Crystal & Space group & Functional & Result \\
\hline
tetragonal Sn2PbSrO6 & P4/mmm & PBEsol & unit cell volume (10 atoms) 134.4 Å³ \\
Ni3PdGeSi3 & Pm & revPBE & conventional cell volume 108.6 Å³; number of formula units Z 1 \\
trigonal NbHf2Se3Te3 & P3m1 & r²SCAN+rVV10 & conventional cell volume 240.3 Å³; number of formula units Z 1 \\
tetragonal ZnMnO2 & I41/amd & MACE-MPA-0 (machine-learned potential) & unit cell volume 175.2 Å³; number of formula units Z 4 \\
cubic GaNiPtLi & F-43m & PET-OMat-S (machine-learned potential) & unit cell volume (Z = 4) 204.7 Å³; volume per atom 12.79 Å³ \\
trigonal ordered Ge0.75Si0.25 & P3m1 & LDA & volume of the unit cell 84.68 Å³; number of atoms in the cell 4; volume per atom 21.17 Å³ \\
rhombohedral HgSrAsI & R-3m & HSE06+D3(BJ) & unit-cell volume (hexagonal axes) 738.8 Å³; number of atoms in the cell 24 \\
rhombohedral SnIr3Zr2 & R-3m & r2SCAN & unit cell volume (hexagonal axes) 319.7 Å³; number of formula units Z 3 \\
LiAg5Au4 & P-1 & r2SCAN & volume of the unit cell (Z = 1) 170.3 Å³ \\
monoclinic SnIn2GeTe4 & P2/m & HISS+SOC & unit cell volume 235.3 Å³; number of formula units Z 1 \\
tetragonal HfTa2C2Si & I4mm & vdW-DF3-opt2 & volume of the unit cell (Z = 2) 173.6 Å³; volume per atom 14.47 Å³ \\
orthorhombic GaNbO4 (gallium niobate) & Cmcm & r2SCAN & volume of the unit cell (24 atoms) 300.4 Å³ \\